First-principles data

We ran r2SCAN on CaZn2Si2O7·H2O in Aea2 (at 300 K) and found that its third-order force as a percentage of the second-order force for classical thermal displacements is 16.